First-principles data

* Pd3Rb2Se4 (space group Fmmm), keeping the Cs2Pd3Se4 lattice: SevenNet-l3i5 (machine-learned potential) lowest optical phonon at the zone centre (negative if imaginary) 33.99 cm⁻¹
* C3Nb2Ta (space group Immm): HSE06 hybrid DFT lowest optical phonon at the zone centre (negative if imaginary) 132.0 cm⁻¹
* Ge3N4 (space group I-43d): DFT (PBEsol) lowest optical phonon at the zone centre (negative if imaginary) 143.6 cm⁻¹, mean lattice thermal conductivity at 300 K 64.57 W/(m K), mean lattice thermal conductivity at 300 K with a single isotope of each element 73.06 W/(m K)
* Ga4N3P (space group P3m1): MACE-MPA-0 (machine-learned potential) lowest optical phonon at the zone centre (negative if imaginary) 73.37 cm⁻¹
* C2Hf2NTa (space group I4mm): DFT (PBEsol) lowest optical phonon at the zone centre (negative if imaginary) 130.5 cm⁻¹, resistivity from phonons at 300 K (in the basal plane) 14.62 μΩ cm, resistivity from phonons at 300 K (along c) 24.79 μΩ cm, electron-phonon coupling constant λ 0.542, electrons' mean free path at 300 K 6.509 nm
* Ca2MnS3 (space group P-3m1): DFT (PBEsol) (remark: not the ground state) lowest optical phonon at the zone centre (negative if imaginary) 93.83 cm⁻¹
* HfP4Ta3 (space group Pm-3m): HSE06 hybrid DFT lowest optical phonon at the zone centre (negative if imaginary) -89.80 cm⁻¹
* zinc-blende AlP, +1.2% uniaxial strain parallel to [111]: r²SCAN+D3(BJ)-ATM lowest optical phonon at the zone centre (negative if imaginary) 438.0 cm⁻¹, mean electronic relative permittivity 7.326, long-wavelength refractive index (mean over directions) 2.707, birefringence (extraordinary less ordinary index) 0.015 [expt.: unstrained AlP (F-43m): electronic permittivity = 7.56; unstrained AlP (zincblende, F-43m): refractive index = 3 (298 K)]
* stannite Cu2HgSe4Sn, +0.5% uniaxial strain parallel to [110]: DFT (PBEsol) lowest optical phonon at the zone centre (negative if imaginary) 35.97 cm⁻¹
* SeTeTi (space group P6_3mc): rVV10 lowest optical phonon at the zone centre (negative if imaginary) 15.17 cm⁻¹
* In3GaPSb3 (space group R3m), at 2 GPa: PET-OMat-S (machine-learned potential) lowest optical phonon at the zone centre (negative if imaginary) 24.32 cm⁻¹
* MgSe2 (space group C2/m): DFT (PBEsol) lowest optical phonon at the zone centre (negative if imaginary) 104.2 cm⁻¹